Task: estimate the ensemble Monte Carlo (on r2SCAN's valleys corrected by HSE06) result for B3 AlP.
Answer: relative decrease in electron velocity between the peak-velocity field and twice that field 14 %, electron peak velocity v_peak 1.539 10⁷ cm/s, field required for 90% of maximum electron velocity 76 kV/cm, electron mobility parallel to the electric field (Monte Carlo) 670 cm²/(V s), mean electron energy ⟨E⟩ (F = 100 kV/cm) 0.157 eV and average electron transit velocity for the first 50 nm traveled in a 100 kV/cm field 1.47 10⁷ cm/s